- Hf2ZrSn in Cmcm: DFT-r2SCAN second-order elastic constant C11 152 GPa, second-order elastic constant C12 64.1 GPa, second-order elastic constant C13 90.8 GPa, second-order elastic constant C22 234 GPa, second-order elastic constant C23 64.4 GPa, second-order elastic constant C33 149 GPa
- Ti2Ta3Si4 in P21/c: DFT-HSE06 theoretical bandgap energy 0.0 eV
- SrTiNiP2 in I-4m2: DFT-r2SCAN heat of formation -1.1 eV per atom
- C22H20CdN6O10 in P-1: r²SCAN+rVV10 me* (9° from [100]) 6.2 m_0, effective mass of electrons (11° from the normal to the a–c plane) 18 m_0
- Cd3SnSe4 in I-42m: DFT-HSE06 average volume per atom 31 Å^3/atom
- Pt3Au5 in Cmmm: DFT-r2SCAN C_abs/V of a small sphere in water (400–700 nm) 19 μm²/μm³, C_abs/V of a small sphere in water (700–1350 nm) 4.5 μm²/μm³
- TiAuAl in P63/mmc: DFT-r2SCAN single-axis rms displacement u_rms (Ti, 0 K) 0.044 Å, single-axis rms displacement u_rms (Au, 0 K) 0.033 Å, single-axis rms displacement u_rms (Al, 0 K) 0.055 Å
- Sr4Ca4CuCo7O24 in Cm: DFT-HSE06 largest unsigned sphere-projected magnetic moment among cobalt sites 2.64 Bohr magnetons, largest unsigned sphere-projected magnetic moment among copper sites 0.36 Bohr magnetons, largest unsigned sphere-projected magnetic moment among oxygen sites 0.20 Bohr magnetons
- CdZn4Se4Te in R3m, +1.6% biaxial strain in the (11-20) plane, other dimensions held: DFT-r2SCAN lowest Γ-point phonon frequency excluding acoustic modes (imaginary reported as negative) 27.65 cm⁻¹
- Ca6IrZn in Amm2: DFT-r2SCAN ωp 2.64 eV, root mean square (RMS) electron velocity on the Fermi surface 3.60 ×10⁵ m/s, ρλ 27.9 ×10⁻¹⁶ Ω m², minimum plasma energy ħω_p 2.39 eV, Drude plasma energy (maximum over directions) 2.84 eV, resistivity–mean free path product along the best axis 25.7 ×10⁻¹⁶ Ω m²
- RhTaO4 in I41md: DFT-HSE06 theoretical bandgap energy 2.7 eV
- MgHgTeSe in Cm: r²SCAN+rVV10 theoretical bandgap energy 0.9 eV
- PbFeGe3O7(OH)2·H2O in P21/m, at 300 K: r²SCAN+U wavenumber below which modes carry 50% of the heat in a polycrystal with 100 nm grains 60 cm⁻¹
- Zn2Sn2AsP3 in C2, Sn_Zn, in the growth regime where the defect forms most readily: r²SCAN with HSE06 band edges defect formation energy with EF halfway between the VBM and CBM 0.87 eV
- HgPu2F7 in Cmmm: DFT-r2SCAN net spin moment 0.0 Bohr magnetons per atom
- CaTa4Se8 in R-3m: DFT-r2SCAN wavelength at the reflectance minimum 480 nm, reflectivity at the bottom of the spectral dip 17 %
- NiPd2Pt in C2/m: DFT-r2SCAN Ni magnetic moment 1.14 Bohr magnetons, Pd magnetic moment 0.33 Bohr magnetons, Pt magnetic moment 0.34 Bohr magnetons
- Sr5Ge3 in I4/mcm: DFT-r2SCAN spin polarization of the current (negative for minority spin) 0.00 %, minimum plasma energy ħω_p over all directions 0.61 eV, maximum plasma frequency over all directions 1.36 eV, ρ × λ 97.2 10⁻¹⁶ Ω m², minimum ρλ over the transport axes 69.2 10⁻¹⁶ Ω m², resistivity × electron MFP, worst axis 506.5 10⁻¹⁶ Ω m²
- Mn3SiS2F6 in C2: r²SCAN+U Curie–Weiss temperature -266 K
- B2 PdAl in Pm-3m: DFT-HSE06 average volume per atom 14 Å^3/atom
- amorphous Al57Si31Mg12 oxide: r²SCAN+rVV10 (remark: a learned potential made the glass) dens. 2.816 g/cm^3, modulus of elasticity 112.213 GPa, cation coordination number (mean) 4.345, average nearest-neighbor bond length 1.781 Å, energy of formation from the elements -3.094 eV per atom
- Li2CuSbS4 in Pc, biaxial ε∥ = +2%, (001) plane: DFT (LDA) theoretical minimum direct band gap 0.821 eV
- La6P3OS2 in C2/m: r²SCAN+rVV10 (remark: metallic, and in good metals electrons carry most of the heat) ratio of bulk modulus to shear modulus 1.78, longitudinal speed of sound 5.17 km s⁻¹, transverse sound velocity 2.93 km s⁻¹, mean sound velocity vm 3.26 km s⁻¹, TD 332 K, minimal lattice thermal conductivity (k_min) 0.72 W/mK
- MgO, neutral O vacancy, rock-salt, charge 0: DFT-HSE06 (remark: this method missed its lab check) defect formation energy (reference: ½ O2, isolated molecule) 6.98 eV
- K2SrP4O12 in I-4: DFT-HSE06 ion-clamped dielectric constant 2.30, n 1.52, birefringence Δn 0.019, normal-incidence reflectance below the band gap 0.042, electronic polarisability 20.3 Å³ per formula unit
- MgCd2ZnSe4 in I-4: DFT-r2SCAN average volume per atom 27 Å^3/atom
- Rb3OI in Pm-3m: N12 average electron effective mass 0.30 m_0
- TiPdPtTe3Se3 in R3: r²SCAN+rVV10 (remark: doubtful: the gap is so narrow that the bands may be inverted) average electron effective mass 0.88 m_0
- Ru (10-10) deposited on ZnSnP2 (101): r²SCAN+rVV10 shortest distance across the interface 2.26 Å, dipole potential step across the interface -0.12 eV
- TaSiAs in P4/nmm: DFT-r2SCAN bulk modulus B0 169 GPa
- Nb2PtAu2 in Immm: DFT-r2SCAN optical dielectric constant (real part, 633 nm) 1.3, ε″(633 nm) 25
- SrNb2O3(PO4)2 in R-3m: DFT-HSE06 theoretical bandgap energy 3.4 eV